First-principles data

formula & space group & theory & unit cell volume [Å³] & number of formula units Z \\
\hline
InGaS2 & P3m1 & rev-vdW-DF2 & 192.4 & 2 \\